Mg2Sn3O8 in C2/m, no. 12 | PBEsol | unit cell volume 325.3 Å³ | number of atoms in the cell 26 | volume per atom 12.51 Å³
CsPbClF2 in P3m1 | PBEsol | unit cell volume (5 atoms) 127.0 Å³ | volume per atom 25.39 Å³
barium hexafluorotitanate (BaTiF6) in Cmme, no. 67 | HSE06 | unit cell volume (32 atoms) 446.5 Å³
Mn3Ir3Pd2 in P4mm, no. 99 | r²SCAN | unit cell volume 113.1 Å³ | number of atoms in the cell 8
RhTaO4 in I41md, no. 109 | r²SCAN | unit cell volume (Z = 4) 269.3 Å³ | volume per atom 11.22 Å³
ZrCu2Sn in P63/mmc, no. 194 | r²SCAN | unit cell volume (Z = 2) 134.7 Å³
InAlN2 in P3m1 | rSCAN | unit cell volume 51.51 Å³ | number of atoms in the cell 4 | volume per atom 12.88 Å³
BaCdBO3F in P-6 | MS1 | unit cell volume 107.0 Å³ | number of atoms in the cell 7